Computed values

As measured, bulk InSe (rhombohedral, R3m) has a smallest direct gap of 1.35 eV. HSE06+D3 gives a freestanding sheet of gamma-indium monoselenide (2 layers thick) a calculated lowest direct bandgap of 1.862 eV and a hole conductivity effective mass (directional harmonic mean) of 3.572 m₀.

r2SCAN meta-GGA gives the (100) face of strontium peroxide (SrO2) (Immm) (thickness t = 14.7 Å) a calculated lowest direct bandgap of 2.377 eV.